Simulation summary

With HSE06+SOC, we obtain for the ZnCdTe (Zn fraction 0.3125)/Zn0.3125Cd0.5Mg0.1875S0.25Te0.75 interface grown on Zn0.375Cd0.625Te(001) a CBO (second layer relative to the first layer) of -0.153 eV, a VBO (first layer relative to the second layer) of 0.177 eV, a calculated bandgap of the first layer of 1.40 eV and a calculated bandgap of the second layer of 1.43 eV.

Calculations on LiEuPSe4 in No. 40 with optB88-vdW yield a formation energy of -0.93 eV/atom.

Calculations on RuRh2In in No. 225 with PBEsol yield a magnetic moment of 0.72 μB per atom.

Calculations on C28H36S2 in P-1 with HSE06 yield a calculated minimum direct energy gap of 3.58 eV and a calculated band-gap energy (incl. SOC) of 3.46 eV.

Calculations on conduction-band electrons in Ba2ZnSbP in No. 11 with r²SCAN+SOC (remark: The undoped crystal's own electrons and holes change the coefficient by 10 μV/K or more up to 10¹⁸ per cm³ at 600 K and up to 10¹⁹ at 900 K, and the second set's often at heavier doping and lower temperature too. Those values, of which some even have their sign reversed, hang on the gap, and on giving electrons and holes the same relaxation time. r2SCAN usually makes a gap too narrow. HSE06 gives these bands a gap of 0.92 eV) yield a peak relaxation-time-normalized power factor at 300 K of 17 ×10¹⁰ W/(m K² s), a peak relaxation-time-normalized power factor at 600 K of 37 ×10¹⁰ W/(m K² s) and a peak relaxation-time-normalized power factor at 900 K of 50 ×10¹⁰ W/(m K² s).

With HSE06, we obtain for Ti3GaC in Pm-3m a lowest ω_opt(Γ) (< 0 if imaginary) of 168.0 cm-1.

With rVV10, we obtain for Al2Ge4O11 in No. 2 an effective mass of electrons of 0.41 mₑ.

With rev-vdW-DF2, we obtain for ZrPt3Se6Te2 in No. 156 a V/N of 23.1 Å^3/atom.

Calculations on C15H22AlNO in P-1 with r²SCAN+rVV10 yield an average N Bader charge of -1.29 e, an average Al Bader charge of 2.43 e and an average O Bader charge of -1.23 e.

With r²SCAN+rVV10 with HSE06 band edges, we obtain for the PtSn(10-11) [P6_3/mmc]/MoTe2(0001) [P6_3/mmc] contact (remark: this method failed a lab check: a barrier's change between two metals on one substrate) an n-type Schottky barrier of 0.467 eV and a p-type Schottky barrier of 0.742 eV.

With r²SCAN+SOC, we obtain for conduction-band electrons in calcium metaniobate in No. 55 a S at carrier concentration 1e+18 cm⁻³ and T = 300 K of -498 uV/K, a S at carrier concentration 1e+19 cm⁻³ and T = 300 K of -302 uV/K, a S at carrier concentration 1e+20 cm⁻³ and T = 300 K of -128 uV/K and a S at carrier concentration 1e+21 cm⁻³ and T = 300 K of -36 uV/K.

With HSE06, we obtain for C7H5O2Cl in P-1 a calculated minimum direct energy gap of 4.20 eV and a calculated band-gap energy (incl. SOC) of 4.20 eV.